Calculated properties

Ir2TaGa (I4/mmm, #139) by r²SCAN -> shear modulus 98.3 GPa, Young's modulus 264 GPa, Poisson ratio 0.34, density 17.6 g/cm³, hydrostatic bulk modulus 277 GPa, universal anisotropy index 1.4
rock-salt hafnium nitride (Fm-3m, #225), Si in dilute solid solution by r²SCAN (remark: it replaces N) -> heat of solution at saturation 3.81 eV, change of volume 13.8 Å³ per solute atom
U2RhC2 (I4/mmm), B substituting for C, 1 in 10 by PBEsol -> density of states within about 0.4 eV of the Fermi level 1.658 states/eV per atom, spin polarisation near the Fermi level 35.84 %, net spin moment of the cell 7.045 μB, largest spin moment on one atom 0.604 μB
FeCo5Ga4 (P4/mmm, #123), (110) surface, thickness t = 4.0 Å by r²SCAN -> density of states within about 0.2 eV of the Fermi level 0.556 states/eV per atom, spin polarisation near the Fermi level -53.13 %, largest spin moment on one atom 3.088 μB
tungsten dinitride (P-6m2, #187) by DSH -> calculated band gap 1.64 eV
TiMoN (Pmn2_1, #31) by PBEsol -> longitudinal speed of sound in a polycrystal 7.909 km/s, transverse speed of sound in a polycrystal 4.434 km/s, elastic Debye temperature 645.8 K
YPt4 (Imma, #74) by r²SCAN -> permittivity at 633 nm (ε1) -5.6, permittivity at 633 nm (ε2) 26
Eu4Ge4O11 (Cmm2, #35) by r²SCAN -> magnetisation 1.35 T, spin polarisation at Fermi level 95 %